Computed values

Ag₃Pd₂ (P2₁/m); DFT (r2SCAN); L* (CIELAB colour) 82; colour parameter a* 0.00; colour coordinate b* 4; chroma C* 4
AgGeInSe₄ (I4̄), +1.5% [001] uniaxial strain; DFT (PBEsol); lowest zone-centre optic mode frequency (negative when imaginary) 48.82 cm-1
spinel magnesium scandium sulfide; DFT (r2SCAN); m_e* (DOS) 0.65 m0; CB effective density of states at 300 K 1.3e+19 per cm³; energy distance from the lowest conduction band to the next 0.10 eV; hole effective mass m_h* 1.1 m0; density-of-states mass m_d* for holes 2.5 m0; effective density of states in the valence band at 300 K 9.9e+19 per cm³
disilicon dinitride oxide (Si₂N₂O) (Cmc2₁), vacancy–F complex (VSi–FO); hybrid DFT (HSE06) (remark: the host may rearrange around F_O–v_Si(0); the host may rearrange around F_O(0); v_Si can rearrange into a lower defect); pair binding energy (neutral defects, energy cost of separating the pair) 5.50 eV
C₁₂H₉Br₂NO₂S (P1̄); r2SCAN+rVV10; stiffness coefficient c44 10.2 GPa; stiffness coefficient c55 4.9 GPa; stiffness coefficient c66 4.2 GPa; stiffness coefficient c14 -2.6 GPa; stiffness coefficient c15 0.6 GPa; stiffness coefficient c16 -2.2 GPa
AgSnZr (P6₃mc); LAK; cell volume per atom 21.9 Å³ per atom
Ag₃CrO₈P₂ (C2/m); r2SCAN+U; ⟨μ_spin(Cr)⟩ including induced moments 3 μ_B
MgZn3Se3Te (P3m1), (11-20) surface, 10.3 Å film; HISS; calculated direct gap E_g,dir 2.915 eV